According to r2SCAN, Cu2MnAl-type Ti<sub>2</sub>CoGa has a unit-cell volume (Z = 4) of 232.6 Å³.

According to r2SCAN, TaPdAu in Pnma has a volume of the unit cell of 195.0 Å³ and a number of formula units Z of 4.

According to PBE, TiIrO<sub>3</sub> in R-3 has a conventional cell volume (hexagonal axes, Z = 6) of 328.4 Å³ and a volume per atom of 10.95 Å³.

At the r²SCAN+rVV10 level, GaCl<sub>4</sub> in C2/m shows a unit-cell volume of 557.4 Å³ and a number of formula units Z of 4.